When ZrB₁₂(100)/bixbyite-type Pr₂O₃(100) is calculated with r²SCAN+rVV10 with HSE06 band edges (remark: this method failed a lab check: a barrier's change between two metals on one substrate; 4f levels left out), the φ_Bn is 2.12 eV and the φ_Bp is 2.92 eV.

When BaNb₇O₉(001)/AgInO₂(011̄2) is calculated with r²SCAN+rVV10 with HSE06 band edges (remark: this method failed a lab check: a barrier's change between two metals on one substrate), the φ_Bn is -0.14 eV and the φ_Bp is 1.76 eV.

We ran r²SCAN+rVV10 with HSE06 band edges on P63/mmc Pm(0001) on Pnma YF3(111) (remark: this method failed a lab check: a barrier's change between two metals on one substrate; 4f levels left out) and found that its φ_Bn is 2.39 eV and its φ_Bp is 7.93 eV.

We ran r²SCAN+rVV10 with HSE06 band edges on the Tl(0001)/YF₃(010) interface and found that its φ_Bn is 3.08 eV.